Computed values

According to vdW-DF-cx, Tl₂S (dithallium sulfide) (space group R3m) has a barrier height for layer gliding of 1.93 meV Å⁻² and a sliding energy barrier (higher value if there are two interlayer gaps) of 1.93 meV Å⁻².